DFT results

r²SCAN predicts that Bi14O16(SeO4)5 (space group C2) has a computed energy gap of 3.06 eV. HSE06 gives the (100) surface of Y3Sc2InN6 (space group C2/m) (10.0 Å film) a computed energy gap of 1.69 eV.